Computed values

| formula | space group | functional | remark | result |
|---|---|---|---|---|
| CoZr$_2$Hf | No. 36 | r²SCAN | - | conventional cell volume (Z = 4) 313.3 Å³ |
| BaMg2P2O8 | P-3 | r2SCAN+D4 | - | conventional cell volume 197.3 Å³; number of formula units Z 1; volume per atom 15.17 Å³ |
| CuNaK$_2$F$_6$ elpasolite | - | PBEsol | not the ground state | conventional cell volume 559.6 Å³; number of formula units Z 4; volume per atom 13.99 Å³ |
| AgLa$_2$TlS$_4$ | No. 63 | r2SCAN+rVV10 | - | conventional cell volume 852.2 Å³; number of atoms in the cell 32 |
| potassium hexafluorostannate(IV) | No. 164 | PBEsol | - | conventional cell volume 139.1 Å³; number of formula units Z 1 |
| In$_4$As$_3$Sb | No. 160 | rev-vdW-DF2 | - | conventional cell volume (hexagonal axes) 753.2 Å³; number of formula units Z 3 |
| VZr$_3$HfO$_{10}$ | No. 160 | PBEsol | - | conventional cell volume (hexagonal axes) 465.7 Å³; number of atoms in the cell 45; volume per atom 10.35 Å³ |
| ZnNi$_2$Hf | No. 123 | HSE06 | - | conventional cell volume 56.15 Å³; number of formula units Z 1 |
| AlPd$_4$La | No. 65 | r²SCAN | - | conventional cell volume 218.0 Å³; number of atoms in the cell 12 |
| Ir$_3$Ti$_3$Ge$_2$Si | No. 143 | optB88-vdW | - | conventional cell volume (Z = 1) 139.5 Å³; volume per atom 15.50 Å³ |
| Pb2InGa3O8 | R-3m | PBEsol | - | conventional cell volume (hexagonal axes) 553.7 Å³; number of atoms in the cell 42 |
| NbMoS4 | C2/m | PBE+D3(BJ) | - | conventional cell volume 429.8 Å³; number of atoms in the cell 24 |
| Pd7Tl | Fm-3m | r²SCAN | - | conventional cell volume (Z = 4) 502.1 Å³; volume per atom 15.69 Å³ |
| nickel ditelluride | No. 166 | rVV10 | - | conventional cell volume (hexagonal axes) 238.0 Å³; number of atoms in the cell 9 |
| potassium iron trifluoride | No. 221 | LDA | not the ground state | conventional cell volume 64.42 Å³; number of formula units Z 1; volume per atom 12.88 Å³ |
| half-Heusler ZrCoSb | F-43m | HSE06 | - | conventional cell volume (Z = 4) 219.1 Å³ |
| ordered Mg$_{0.75}$Zn$_{0.25}$Au | No. 123 | PET-MAD-S 1.6 (machine-learned potential) | - | conventional cell volume 137.0 Å³; number of atoms in the cell 8 |
| PdNb$_2$ | No. 129 | HSEsol | - | conventional cell volume 98.75 Å³; number of formula units Z 2 |
| alpha-SnS | Pnma | r2SCAN+rVV10 | - | conventional cell volume (8 atoms) 196.5 Å³ |
| Zr$_4$H$_3$F | No. 121 | r²SCAN | - | conventional cell volume 222.1 Å³; number of formula units Z 2 |
| Mg$_2$SSe | No. 115 | vdW-DF2 | - | conventional cell volume 104.8 Å³; number of formula units Z 1; volume per atom 26.19 Å³ |
| MgAsS$_3$ | No. 12 | r2SCAN+rVV10 | - | conventional cell volume 436.0 Å³; number of formula units Z 4; volume per atom 21.80 Å³ |
| niobium(IV) telluride | No. 42 | r2SCAN+rVV10 | - | conventional cell volume 337.0 Å³; number of atoms in the cell 12 |
| orthorhombic gadolinium orthoaluminate | - | HSE06 | - | conventional cell volume (Z = 4) 207.0 Å³ |